formula; symmetry; functional; result
diamond-cubic Ge; Fd-3m; LDA; volume of the conventional unit cell (8 atoms) 174.7 Å³
lanthanum tin oxide LaSnO; P4/nmm; r2SCAN+rVV10; "volume of the conventional unit cell 144.9 Å³; number of atoms in the cell 6"
sodium lithium cadmium chloride NaLi5CdCl8; Immm; SevenNet-0+D3(BJ) (machine-learned potential); "volume of the conventional unit cell 555.8 Å³; number of formula units Z 2"
Sc3Pd2Au intermetallic; P4/mmm; r2SCAN; "volume of the conventional unit cell 110.3 Å³; number of formula units Z 1; volume per atom 18.38 Å³"
MgMo4GeC2; P-6m2; PET-MAD-S 1.6 (machine-learned potential); volume of the conventional unit cell (Z = 1) 111.1 Å³
TaSi3C4; P3m1; PW91; volume of the conventional unit cell (16 atoms) 183.1 Å³
sperrylite (PtAs2); -; r2SCAN; volume of the conventional unit cell (12 atoms) 217.1 Å³
gray As; -; r2SCAN+D4; "volume of the conventional unit cell (hexagonal axes) 130.7 Å³; number of atoms in the cell 6"
CaMgW2Se8; I-4; PBEsol; "volume of the conventional unit cell 626.7 Å³; number of formula units Z 2; volume per atom 26.11 Å³"
yttrium rhodium silicide Y3Rh2Si3; Cmcm; r2SCAN; "volume of the conventional unit cell 611.8 Å³; number of formula units Z 4"
strontium cobalt copper phosphide Sr2CoCuP2; P-6m2; r2SCAN; volume of the conventional unit cell (6 atoms) 124.7 Å³
NbWAu8 intermetallic; P4/m; PBEsol; "volume of the conventional unit cell 167.6 Å³; number of atoms in the cell 10"
SnC3Si8; Cm; r2SCAN; "volume of the conventional unit cell 405.9 Å³; number of atoms in the cell 24"
Y2MgCdPb2; Immm; r2SCAN; "volume of the conventional unit cell 316.6 Å³; number of formula units Z 2"
VP2O7; P21/c; PBE+U; "volume of the conventional unit cell (Z = 2) 219.6 Å³; volume per atom 10.98 Å³"
AlMgCaLiS4; Pc; r2SCAN; "volume of the conventional unit cell 363.8 Å³; number of atoms in the cell 16"